Calculated properties

Formula	Space group	Functional	Electron Fröhlich coupling constant	e⁻ polaron binding energy [meV]	m*_pol (electron) [mₑ]	Dimensionless Fröhlich hole–phonon coupling constant	E_bind of the hole polaron [meV]
ScGa3N4	Cm	r2SCAN meta-GGA	0.482	43	0.24	1.38	125